When orthorhombic FeLaBaO4 (Pnma, no. 62) is calculated with r2SCAN+U, the modulus of the lanthanum nuclear quadrupole coupling e²Qq/h is 43.4 MHz, the highest zero-field quadrupole resonance frequency of the La nuclei is 9.29 MHz, the V_zz at the Fe nucleus is 5.98 ×10²¹ V/m² and the quadrupole asymmetry parameter for iron is 0.31. We ran r2SCAN+rVV10 on monoclinic HgCu2SiTe3Se (Cm, no. 8) and found that its hull distance is 23 meV atom⁻¹, its atomisation energy per atom is 3.18 eV/atom, its D_calc is 6.49 g cm⁻³ and its formation enthalpy with spin-orbit coupling is -0.170 eV/atom. We ran GGA-PBEsol on tetragonal InAgAuCu (I-4m2, no. 119) (remark: without LO-TO splitting) and found that its ω_max(Γ) is 163 cm⁻¹. We ran r2SCAN+rVV10 on Cu2O (110) (Pn-3m) covered by ZnTe (110) (F-43m) and found that its shortest interatomic distance across the interface is 1.99 Å. When orthorhombic Ag2Sr3Ge3 (Cmcm, no. 63) is calculated with r²SCAN, the imaginary dielectric function ε_2 (interband only) at 0.5 eV is 20, the imaginary dielectric function ε_2 (interband only) at 0.75 eV is 17, the imaginary dielectric function ε_2 (interband only) at 1 eV is 9.0, the imaginary dielectric function ε_2 (interband only) at 1.25 eV is 9.5, the imaginary dielectric function ε_2 (interband only) at 1.5 eV is 12 and the imaginary dielectric function ε_2 (interband only) at 2 eV is 15. When the interface of Ga0.625Al0.375As with Ga0.8125Al0.1875As, (001) orientation, at the in-plane lattice constant of GaAs is calculated with HSE06 with spin–orbit coupling, the conduction-band offset (Ga0.8125Al0.1875As minus Ga0.625Al0.375As) is -0.170 eV, the valence-band offset (Ga0.625Al0.375As minus Ga0.8125Al0.1875As) is -0.109 eV, the calculated energy gap of Ga0.625Al0.375As is 1.81 eV and the calculated energy gap of Ga0.8125Al0.1875As is 1.53 eV. When monoclinic AgLaSrS3 (C2/m, no. 12) is calculated with r2SCAN+rVV10 shifted to the HSE06 gap, the calculated onset–gap separation (E_onset − E_gap) is 0.53 eV, the optical absorption edge at 10 μm⁻¹ (direct transitions only) is 3.40 eV, the direct absorption coefficient at 589 nm is 0.13 per μm and the ideal PCE at 0.5 μm absorber thickness (direct transitions only) is 12.5 %. When orthorhombic AlGa2Rh (Cmcm, no. 63) is calculated with r²SCAN, the lightness (L*) is 77, the a* (CIELAB colour) is -2, the b* (CIELAB color) is 2 and the chroma in the CIE L*a*b* colour space is 3. When monoclinic CdZnHgMgTe4 (Cm, no. 8) is calculated with HSE (remark: without LO-TO splitting), the ω_max(Γ) is 256 cm⁻¹. When a Cl_O center in monoclinic NbAlO4 (C2/m, no. 12) (site 4i at 0.14 0 0.03) is calculated with r2SCAN with HSE06 band edges, the E(+/0) - E_VBM is 4.03 eV. We ran HSE on BaPbV2O7 (P21) and found that its calculated E_gap is 4.13 eV. When Co7Ir3 (C2/m) is calculated with r²SCAN, the abs(m_spin) on Co (SOC) is 2.10 Bohr magnetons, the abs(m_spin) on Ir (SOC) is 0.75 Bohr magnetons and the net spin moment with SOC is 16.30 μB per formula unit. We ran r²SCAN on Fe4Co2SnSi (P-4m2) and found that its density of electronic states at ε_F is 0.64 per eV per atom. When tetragonal Zn2Ir2B (P4/mbm, no. 127) is calculated with r²SCAN (remark: metallic, and in good metals electrons carry most of the heat), the Pugh's ductility index (B/G) is 2.84, the longitudinal elastic wave velocity (v_l) is 4.92 km/s, the transverse wave speed c_T is 2.41 km/s, the average sound speed v_avg is 2.71 km/s, the T_D is 340 K and the κ_L,min is 0.97 W/mK. When monoclinic PaCs2F7 (C2/c, no. 15) is calculated with r²SCAN, the Pugh's ductility index (B/G) is 2.57, the longitudinal elastic wave velocity (v_l) is 3.06 km/s, the transverse wave speed c_T is 1.55 km/s, the average sound speed v_avg is 1.74 km/s, the T_D is 196 K and the κ_L,min is 0.49 W/mK. When a V_I[0] center in tetragonal BiBa2KI2 (P4/mmm, no. 123) (I-rich) is calculated with r2SCAN+rVV10, the defect formation enthalpy ΔH_f is 3.63 eV. We ran r2SCAN+U on triclinic V2O3 (P-1, no. 2) and found that its valence-band separation E_v1 − E_v2 within the VBM spin channel is 0.07 eV. When monoclinic Sr2NaTeO6 (P21/c, no. 14) is calculated with r²SCAN, the Te 5s electron count per atom (filled states) is 0.6, the tellurium 5s band centre (filled states only, Fermi level at zero) is -8.47 eV, the Te 5p electron count per atom (filled states) is 1.2, the tellurium 5p band centre (filled states only, Fermi level at zero) is -4.63 eV, the O 2p electron count per atom (filled states) is 5.1 and the oxygen 2p band centre (filled states only, Fermi level at zero) is -1.78 eV. When the (10-10) surface of ZnWN2 (P63mc) (ending in ZnWN2 over ZnWN2) is calculated with r²SCAN, the isotropic surface stress f (tensile positive) is 2.9 N/m. When the (10-10) surface of NbWFe4 (P63mc) is calculated with r²SCAN, the surface formation energy is 2.79 J m⁻². When orthorhombic Ag6SrO4 (Pnna, no. 52) is calculated with r²SCAN, the root-mean-square displacement of Ag along one axis at 0 K is 0.048 Å, the root-mean-square displacement of Sr along one axis at 0 K is 0.042 Å and the root-mean-square displacement of O along one axis at 0 K is 0.063 Å. We ran r2SCAN with HSE06 band edges on a Eu_Ba center in monoclinic Ba3NF3 (P21/m, no. 11) (site 2e at 0.08 0.25 0.37) and found that its E(2+/+) - E_VBM is 0.31 eV, its E_CBM - E(2+/+) is 1.96 eV, its E(+/0) - E_VBM is 1.34 eV and its E_CBM - E(+/0) is 0.94 eV. We ran r2SCAN+rVV10 on ML BiOCl in contact with In (101) and found that its unrelaxed separation energy per unit area is 0.285 J m⁻², its interface distance d is 3.287 Å, its WF of the contact is 3.927 eV and its vacuum level shift on adding the 2D layer is 0.413 eV. When rhombohedral CuPt6La2B (R-3m, no. 166) is calculated with r²SCAN, the Fermi-level DOS including spin-orbit effects is 0.34 per eV per atom and the atomization energy per atom with SOC is 5.72 eV/atom. We ran r²SCAN on CaZr(BO3)2 (R-3) (at 300 K) and found that its lattice thermal conductivity along the a axis within a single 100 nm grain is 5.8 W/mK, its b-axis lattice thermal conductivity of a single 100 nm grain is 5.8 W/mK and its lattice contribution to the thermal conductivity along c within one grain of size 100 nm is 3.5 W/mK. We ran r²SCAN on orthorhombic Al4Pd2Sc (Pnma, no. 62) and found that its resistivity–mean free path product along the worst axis is 47.4 ×10⁻¹⁶ Ω m². We ran HSE on AlSb (F-43m) (-1.5% biaxial strain in the (110) plane) and found that its calculated E_gap is 1.56 eV. When unstrained AlSb (F-43m) is measured, the band gap is 1.62 eV (300 K). When monoclinic CuRhCa4 (C2/c, no. 15) is calculated with r²SCAN, the imaginary dielectric function ε_2 (interband only) at 3 eV is 5.7 and the imaginary dielectric function ε_2 (interband only) at 5 eV is 3.2. We ran r2SCAN+rVV10 with HSE06 band edges on Hf (10-10) (P63/mmc) deposited on Ba2ZrS4 (001) (I4/mmm) (remark: this method failed a lab check: a barrier's change between two metals on one substrate) and found that its n-type barrier height is -0.974 eV and its p-type barrier height is 2.34 eV. We ran HSE on a Sn_Pt center in orthorhombic PtSi2 (Pnnm, no. 58) (1 in 8) and found that its ΔE_sub is 2.95 eV. When Hf2N (I41/amd) is calculated with r²SCAN, the real part ε_1 of the complex permittivity for 633 nm light is -1.9 and the absorptive part ε_2 of the complex permittivity for 633 nm light is 19. When Ba3Mn2IrO9 (R-3m) is calculated with r2SCAN+U, the rms vibrational amplitude of barium in the c direction at 298 K is 0.098 Å, the rms displacement of Ba perpendicular to c at 298 K is 0.079 Å, the rms vibrational amplitude of manganese in the c direction at 298 K is 0.060 Å, the rms displacement of Mn perpendicular to c at 298 K is 0.062 Å, the rms vibrational amplitude of iridium in the c direction at 298 K is 0.056 Å and the rms displacement of Ir perpendicular to c at 298 K is 0.065 Å.